When InZn2Ba2 (space group Cmmm, #65) is calculated with DFT (r2SCAN), the energy above hull is 65 meV/atom, the cohesive energy is 2.19 eV/atom, the states at Fermi level is 0.62 per eV per atom, the unenhanced Sommerfeld coefficient is 7.35 mJ/(mol K²) and the density is 5.31 g/cm³.